Sr2ZrTiO6 [Fm-3m, #225] by LDA+U -> unit cell volume (40 atoms) 504.0 Å³, volume per atom 12.60 Å³
YbPd2As2 [I4/mmm, #139] by r²SCAN -> unit cell volume (Z = 2) 185.9 Å³
Pb2AlSbO6 [Fm-3m, #225] by r²SCAN -> unit cell volume 480.8 Å³, number of atoms in the cell 40
NiAl4Ga [P4/mmm] by GGA-PBEsol -> cell volume (6 atoms) 98.23 Å³
ScHfCoCu [F-43m] by r²SCAN -> unit cell volume (16 atoms) 259.4 Å³
MoTeS [R3m, #160] by r2SCAN+rVV10 -> volume of the conventional unit cell (hexagonal axes, Z = 3) 193.0 Å³, volume per atom 21.45 Å³
double perovskite Cs2NaYCl6 by vdW-DF2 -> cell volume V 1291 Å³, number of atoms in the cell 40
BaPdPO6 [P312] by HSE -> conventional cell volume (9 atoms) 120.2 Å³
Sr2Ir3InGa4 [P-4m2, #115] by r²SCAN -> unit cell volume 199.8 Å³, number of atoms in the cell 10, volume per atom 19.98 Å³
K2Pd3Se4 [Fddd, #70] by r2SCAN+rVV10 -> cell volume V 1787 Å³, number of atoms in the cell 72
Ba2Zn3Ga2 [C2/m] by r²SCAN -> volume of the conventional unit cell (Z = 2) 372.3 Å³
Ba2TaN3 [C2/c, #15] by r²SCAN -> unit cell volume 973.9 Å³, number of formula units Z 8
Hf2TiN3 [I4/mmm] by GGA-PBE -> unit cell volume 134.2 Å³, number of formula units Z 2
Ru2Ni [P-62m] by GGA-PBE -> unit cell volume (6 atoms) 77.39 Å³, volume per atom 12.90 Å³
Sc2Ta3N5 [P-6m2] by r²SCAN -> conventional cell volume 107.2 Å³, number of formula units Z 1, volume per atom 10.72 Å³
Y2Co2NiB6 [Cmmm, #65] by r²SCAN -> unit-cell volume (Z = 2) 228.1 Å³